Calculations on Pb3Mg2Se5 [R-3m] with DFT (r2SCAN) yield a conventional cell volume (hexagonal axes) of 774.0 Å³, a number of atoms in the cell of 30 and a volume per atom of 25.80 Å³.
With hybrid DFT (HSE06), we obtain for Mg7TiO9 [P312] a conventional cell volume of 164.9 Å³ and a number of formula units Z of 1.
Calculations on InH2F [P4/mmm] with DFT (PBEsol) yield a conventional cell volume of 61.01 Å³, a number of formula units Z of 1 and a volume per atom of 15.25 Å³.
Calculations on Cl4GeRb2 [P21212] with r2SCAN+rVV10 yield a conventional cell volume of 450.4 Å³, a number of atoms in the cell of 14 and a volume per atom of 32.17 Å³.
Calculations on Ni2Si2V [I4/mmm] with N12 yield a conventional cell volume of 121.1 Å³, a number of atoms in the cell of 10 and a volume per atom of 12.11 Å³.
With DFT (r2SCAN), we obtain for CaO2Zn [Pnma] a conventional cell volume (Z = 4) of 190.2 Å³.
With PET-OMat-S (machine-learned potential), we obtain for Co2NbRu2Ta [Imm2] a conventional cell volume of 169.9 Å³, a number of formula units Z of 2 and a volume per atom of 14.16 Å³.
Calculations on OSc4Se3 [Cmmm] with hybrid DFT (HSE06) yield a conventional cell volume of 286.9 Å³ and a number of atoms in the cell of 16.
With DFT (r2SCAN), we obtain for Al2VO4 [Imma] a conventional cell volume of 274.4 Å³ and a number of atoms in the cell of 28.
Calculations on Ag2B [Pnnm] with DFT (r2SCAN) (remark: doubtful: it relaxed to a cell whose proportions differ from the given one's by over 8%) yield a conventional cell volume (6 atoms) of 91.45 Å³.
With DFT (PBEsol), we obtain for Bi2OsTi4 [I4/mcm] a conventional cell volume (Z = 4) of 552.4 Å³ and a volume per atom of 19.73 Å³.
Calculations on CdCoF4 [Cmmm] with DFT (PBEsol) yield a conventional cell volume of 159.6 Å³ and a number of atoms in the cell of 12.
With AM05, we obtain for ClCsO3 [R3m] a conventional cell volume (hexagonal axes) of 287.8 Å³, a number of formula units Z of 3 and a volume per atom of 19.18 Å³.
Calculations on Br4S4TiZr [C2] with r2SCAN+D3(BJ)-ATM yield a conventional cell volume of 511.0 Å³ and a number of formula units Z of 2.
With r2SCAN+D3(BJ)-ATM, we obtain for N2NbTa3Zr2 [P4mm] a conventional cell volume of 122.2 Å³ and a number of formula units Z of 1.
Calculations on CFSc3Se [P21/m] with DFT (r2SCAN) yield a conventional cell volume of 194.8 Å³ and a number of formula units Z of 2.
Calculations on IrGe2 [Pnnm] with DFT (r2SCAN) yield a conventional cell volume of 102.8 Å³, a number of formula units Z of 2 and a volume per atom of 17.14 Å³.
With r2SCAN+rVV10, we obtain for AuCuIn4 [P4/mmm] a conventional cell volume of 131.0 Å³ and a number of atoms in the cell of 6.
With DFT (PBEsol), we obtain for Pt2TaTe6 [C2/m] a conventional cell volume (Z = 2) of 463.7 Å³.
Calculations on CoSn [P63/mmc] with DFT (r2SCAN) yield a conventional cell volume of 69.20 Å³ and a number of formula units Z of 2.
With SCAN+rVV10, we obtain for AlBGaP3 [P3m1] a conventional cell volume (6 atoms) of 104.0 Å³.
With r2SCAN+rVV10, we obtain for Cl6H8N2Ru [Fm-3m] a conventional cell volume (Z = 4) of 916.0 Å³.
With r2SCAN+rVV10, we obtain for stannite CuGaSe4Zn2 [I-42m] a conventional cell volume of 351.4 Å³, a number of atoms in the cell of 16 and a volume per atom of 21.96 Å³.
Calculations on Mg4Sn11Te16 [P4/mmm] with r2SCAN+rVV10 yield a conventional cell volume of 948.3 Å³ and a number of formula units Z of 1.